We ran DFT-r2SCAN on Mg2BiN in R-3m and found that its abs(C_Q) for Bi is 1149 MHz, its highest NQR transition frequency for Bi is 192 MHz, its electric field gradient V_zz at N is 1.69 ×10²¹ V/m², its N quadrupolar asymmetry parameter η_Q is 0.00, its abs(C_Q) for N is 0.838 MHz and its highest NQR transition frequency for N is 0.628 MHz.
When Sc2O2Se in P-3m1 (temperature: 300) is calculated with Boltzmann equation in r²SCAN, the r2SCAN BTE lattice thermal conductivity at 300 K, averaged over x, y and z is 12.30 W/mK, the lowest directional κ_L at 300 K (r2SCAN) is 10.93 W/mK, the anisotropy factor κ_lat(max)/κ_lat(min) at T = 300 K from the BTE with the r2SCAN meta-GGA is 1.19, the average phonon broadening relative to mode frequency at 300 K from the BTE with the r2SCAN functional is 1.42 % and the coherence fraction κ_C/(κ_P + κ_C) at 300 K from r2SCAN BTE calculations is 1.24 %.
We ran DFT-r2SCAN on Ba2Pd7 in R-3m and found that its unscreened plasma frequency is 2.53 eV, its √⟨v_F²⟩ is 2.67 ×10⁵ m/s, its ρλ is 25.7 ×10⁻¹⁶ Ω m², its lowest plasma frequency ω_p is 2.21 eV, its largest intraband plasma frequency is 2.67 eV and its ρλ product along the best axis is 23.5 ×10⁻¹⁶ Ω m².
When ZrPtSe3Te in P3m1, trigonal is calculated with vdW-DF3-opt2, the V/N is 24 Å3/atom.
We ran r²SCAN+rVV10 on C10H6F3LiN6 in P-1, triclinic and found that its E_form is -0.3 eV/atom.
When TiRbBr3 in P-1, triclinic is calculated with r²SCAN+U+rVV10, the hydrostatic pressure coefficient of the energy gap is -76.3 meV/GPa, the calculated dE_g/d ln V is 1.43 eV, the calculated hydrostatic deformation potential of the lowest direct gap (dE/d ln V) is 1.30 eV, the relative change in magnetic moment per unit volumetric strain, (dM/M)/(dV/V) is 0.18 and the bulk modulus is 18.7 GPa.
When PuTh2S3 in C2/m, monoclinic is calculated with DFT-r2SCAN, the ⟨q_Bader⟩(Th) is 1.79 e, the ⟨q_Bader⟩(Pu) is 1.38 e and the ⟨q_Bader⟩(S) is -1.65 e.
When lithium incorporated on the strontium sublattice in V2SnSrO8 in C2/c, monoclinic is calculated with r²SCAN with HSE06 band edges (remark: further charges may be stable), the zero-phonon line for electron capture in charge state 0 is 3.63 eV, the structural relaxation energy after a defect of charge 0 captures an electron is 0.85 eV, the average phonon energy ⟨ħω⟩ for electron trapping at a defect of charge 0 is 80 meV, the lower bound on the electron–phonon coupling strength (Huang–Rhys S) for electron capture at defect charge 0 is 10.6, the classical energy barrier to non-radiative electron capture by the defect in charge state 0 is 2.28 eV and the photoluminescence peak energy for radiative recombination of a conduction-band electron with the defect in charge state 0 is 2.78 eV.
We ran DFT-HSE06 on VPdF6 in P-1, triclinic and found that its max abs(m) in Pd atomic spheres is 1.48 μB and its max abs(m) in V atomic spheres is 0.77 μB.
When Al4MnZnSe8 in P-4, tetragonal is calculated with r²SCAN+rVV10, the upper limit of the phonon spectrum is 401 cm⁻¹, the highest zone-center longitudinal optical phonon frequency is 398 cm⁻¹, the first moment of the normalized phonon density of states is 197 cm⁻¹, the Debye characteristic temperature from the first moment of the phonon spectrum is 379 K, the widest phononic band gap is 79 cm⁻¹ and the phonon zero-point energy E_ZP is 36.7 meV atom⁻¹.
We ran DFT-HSE06 on CaMg6NiO8 in P4/mmm and found that its max abs(m) in Ni atomic spheres is 1.67 μB.
We ran r²SCAN+rVV10 on C12H21NO in P-1, triclinic and found that its formation energy relative to the convex hull is 98 meV atom⁻¹, its energy of cohesion is 4.45 eV/atom and its density ρ is 1.17 g/cm^3.
We ran r²SCAN+rVV10 on NbS2 in R3m (layer: kind 2 of 3) and found that its monolayer thickness excluding van der Waals radii is 3.05 Å, its bulk layer spacing d is 6.01 Å and its d_min (interlayer, atom to atom) is 3.46 Å.
We ran PBEsol+DMFT on Heusler AlCo2Nb (+1.6% (001) biaxial strain) and found that its largest long-lived d-shell local moment in the paramagnetic state is 0.594 μB, its max. instantaneous d moment is 1.711 μB and its mass enhancement m*/m is 2.113.
When In2Y6CO in Fm-3m, cubic is calculated with DFT-r2SCAN, the Im ε_inter at ħω = 0.5 eV is 0.07, the Im ε_inter at ħω = 0.75 eV is 0.63, the Im ε_inter at ħω = 1 eV is 6.3, the Im ε_inter at ħω = 1.25 eV is 18, the Im ε_inter at ħω = 1.5 eV is 20 and the Im ε_inter at ħω = 2 eV is 25.
We ran DFT-r2SCAN on PuCr4Se8 in R-3m, rhombohedral and found that its Cr–Se nearest-neighbor distance is 2.51 Å and its Pu–Se nearest-neighbor distance is 2.82 Å.